Computed values

β-Ga2O3, hydrogen diffusing interstitially, charge state +1
functional: DFT-r2SCAN
remark: this method missed its lab check
barrier height for migration in the [0 1 0] direction: 0.34 eV